Calculations on trigonal Si2Ta in P3112 with r2SCAN+D3(BJ) yield a density of states within about 0.4 eV of the Fermi level of 0.282 states/eV per atom.
Calculations on a neutral vacant La site (next to 1 Cu, 3 La and 12 Pd) in monoclinic CuLa3Pd8 in Cm (supercell size: 36 atoms) with HSE06 hybrid DFT yield a density of states within about 0.4 eV of the Fermi level of 0.297 states/eV per atom.
Calculations on a neutral Zr-on-Sn antisite defect (site 1 of 2) in monoclinic S8Sn2TaZr in P2/m (supercell size: 24 atoms) with HSEsol yield a density of states within about 0.4 eV of the Fermi level of 0.219 states/eV per atom.
With rVV10, we obtain for P substituting for S (site 5 of 6) in SnNbVS6 in P3m1 (16.7% P) a density of states within about 0.4 eV of the Fermi level of 0.424 states/eV per atom, a spin polarisation near the Fermi level of 54.55 %, a net spin moment of the cell of 1.062 μB and a largest spin moment on one atom of 1.138 μB.
With TM, we obtain for tetragonal Au2Pd9Pt in P4/mmm a density of states within about 0.4 eV of the Fermi level of 1.494 states/eV per atom.
With LAK, we obtain for trigonal C3HfTi2 in P3m1 a density of states within about 0.4 eV of the Fermi level of 0.108 states/eV per atom.
Calculations on rhombohedral Pb4Si3 in R3m with GGA-PBEsol yield a density of states within about 0.4 eV of the Fermi level of 0.353 states/eV per atom.
With HSE06 hybrid DFT, we obtain for Y substituting for Ti in corundum-type Ti2O3 in R-3c (1 in 16) (remark: doubtful: a missing or small moment may come from starting with too little spin, or none) a density of states within about 0.4 eV of the Fermi level of 0.083 states/eV per atom.
Calculations on trigonal CSe2 in P-3m1 with DFT-LDA yield a density of states within about 0.4 eV of the Fermi level of 0.549 states/eV per atom.
Calculations on Zr3SnSe6Te2 in P1 (at 3 GPa) with rev-vdW-DF2 yield a density of states within about 0.4 eV of the Fermi level of 0.297 states/eV per atom.
Calculations on orthorhombic C2N4Ti3Zr3 in Pmm2 (uniaxial [010] strain of +2.4%, laterally clamped) with GGA-PBEsol yield a density of states within about 0.4 eV of the Fermi level of 0.342 states/eV per atom, an energy relative to the unstrained cell of 9.889 meV/atom and a uniaxial stress, positive in tension of 11.68 GPa.
Calculations on monoclinic CoNb2Ru5Ta2 in Cm with GGA-PBEsol yield a density of states within about 0.4 eV of the Fermi level of 0.629 states/eV per atom and an energy of mixing from Nb4Ru5Co and Ta4Ru5Co in the C2/m structure of 0.253 meV/atom.
Calculations on monoclinic NbOsRh2 in C2/m with GGA-PBEsol yield a density of states within about 0.4 eV of the Fermi level of 0.699 states/eV per atom and a highest zone-centre vibration of the computed cell of 237.6 cm⁻¹.
Calculations on a neutral S-on-Mo antisite in WTiMo2S8 in Imm2 (24-atom cell) with vdW-DF2 yield a density of states within about 0.4 eV of the Fermi level of 0.417 states/eV per atom.
With r2SCAN+SOC, we obtain for ZrNi2Si2 in I4/mmm a density of states within about 0.4 eV of the Fermi level of 0.583 states/eV per atom.
Calculations on trigonal Mo2S5Te3Ti2 in P3m1 (uniaxial [1-100] strain of +2.25%) with r2SCAN+D3(BJ) yield a density of states within about 0.4 eV of the Fermi level of 0.393 states/eV per atom, an energy relative to the unstrained cell of 2.977 meV/atom and a uniaxial stress, positive in tension of 2.314 GPa.
With GGA-PBEsol, we obtain for N substituting for O in Y2BiO2 in I4/mmm (1 in 10) (remark: doubtful) a density of states within about 0.4 eV of the Fermi level of 0.144 states/eV per atom.
With GGA-PBEsol, we obtain for Si3MoRu2 in P4/mmm a density of states within about 0.4 eV of the Fermi level of 0.492 states/eV per atom and a highest zone-centre vibration of the computed cell of 431.4 cm⁻¹.
Calculations on tetragonal Au2CrNi in I-4m2 (uniaxial [110] strain of -2.4%) with r2SCAN meta-GGA yield a density of states within about 0.4 eV of the Fermi level of 0.811 states/eV per atom and a largest spin moment on one atom of 3.590 μB.
Calculations on a neutral vacant Nb site (site 5 of 5) in tetragonal Nb14SbTa in P4/mmm (supercell size: 32 atoms) with HSE06 hybrid DFT yield a density of states within about 0.4 eV of the Fermi level of 0.874 states/eV per atom.
Calculations on Bi incorporated on the Te sublattice (next to 3 Ir) in monoclinic Ir2RhTe6 in C2/m (Bi doping level: 2.78%) with HSE06 hybrid DFT yield a density of states within about 0.4 eV of the Fermi level of 0.194 states/eV per atom.
Calculations on a neutral Zn vacancy in Y8IrZn2 in P-1 (33-atom cell) with r2SCAN+D3(BJ)-ATM yield a density of states within about 0.4 eV of the Fermi level of 0.832 states/eV per atom.
Calculations on monoclinic C5Ta6 in C2/m ((001) plane strained biaxially by +2%) with r2SCAN+SOC yield a density of states within about 0.4 eV of the Fermi level of 0.317 states/eV per atom, an energy relative to the unstrained cell of 15.39 meV/atom and a mean in-plane stress, positive in tension of 10.07 GPa.
With GGA-PBEsol, we obtain for CaV3O8 in C2/m a density of states within about 0.4 eV of the Fermi level of 0.314 states/eV per atom, a spin polarisation near the Fermi level of 83.28 % and a largest spin moment on one atom of 0.823 μB.
Calculations on Co incorporated on the As sublattice in cubic AsCu3S4 in P-43m (on 1 of 4 sublattice sites) with r2SCAN+rVV10 yield a density of states within about 0.4 eV of the Fermi level of 0.417 states/eV per atom.
Calculations on Zn incorporated on the Au sublattice in orthorhombic AuHfIn in Cmcm (on 1 of 10 sublattice sites) with HSE06 hybrid DFT yield a density of states within about 0.4 eV of the Fermi level of 0.299 states/eV per atom.
With GFN1-xTB (tight binding), we obtain for Al incorporated on the Si sublattice (site 1 of 4) in orthorhombic CGe2Si2 in Imm2 (on 1 of 20 sublattice sites) a density of states within about 0.4 eV of the Fermi level of 0.154 states/eV per atom.
Calculations on tetragonal Br2Ca3Fe2O5 in I4/mmm with r2SCAN meta-GGA (remark: doubtful: two programs disagree under PBEsol) yield a density of states within about 0.4 eV of the Fermi level of 0.191 states/eV per atom.
Calculations on Co2NiCu3Sn6 in R-3 with N12 yield a density of states within about 0.4 eV of the Fermi level of 0.553 states/eV per atom.
With LAK, we obtain for orthorhombic Al2Co2Pt2TaTi in Pmm2 ((1+1) SL) a density of states within about 0.4 eV of the Fermi level of 0.684 states/eV per atom.
With GGA-PBEsol, we obtain for orthorhombic Au3GeY2 in Pmm2 a density of states within about 0.4 eV of the Fermi level of 0.482 states/eV per atom.
With HISS, we obtain for monoclinic Bi2La4PSb in P2/m a density of states within about 0.4 eV of the Fermi level of 0.092 states/eV per atom.